Calculated properties

crystal  symmetry  functional  result
cubic KMgBr3  Pm-3m  r2SCAN+rVV10  unit cell volume (Z = 1) 146.1 Å³
alpha-LiAlSi2O6  -  vdW-DF2  cell volume 411.6 Å³; number of formula units Z 4
triclinic PPbF7  P-1  r2SCAN+rVV10  volume of the conventional unit cell 217.4 Å³; number of formula units Z 2; volume per atom 12.08 Å³
Si7Ge  P-43m  GFN1-xTB (tight binding)  volume of the unit cell 178.3 Å³; number of formula units Z 1